Calculated properties

At the HSE06 with spin-orbit coupling level, HfSe3 [P21/m] shows an E_inv (HSE06, negative for inverted bands) of 1.10 eV, a SOC-included electronic gap at the HSE06 level of 0.49 eV and a topologically nontrivial band gap calculated with HSE06 of 0.00 eV.